Within r²SCAN, Ba₃Hg₃Sb₄ in I4̄3d is found to have a unit-cell volume (40 atoms) of 1300 Å³.

Nb3B8 in C2/m was studied in PBE, where its unit-cell volume (Z = 2) equals 213.8 Å³.